Computed values

crystal; symmetry; method; remark; result
potassium palladium boride (KPd4B4); I4/m; GGA-PBE; -; total magnetic moment 0.00 μB/formula unit
Mn2AlPt; P4/mmm; r2SCAN+SOC; not the ground state; net moment 7.39 μB/formula unit